Simulation summary

| compound | space group | theory | heat capacity at constant pressure at 300 K by a learned potential [J/(mol K)] |
|---|---|---|---|
| cubic Tb2MgPd | Fm-3m | a learned potential, quasi-harmonic to first order, at constant pressure, on a structure that the potential relaxed and DFT didn't | 102.0 |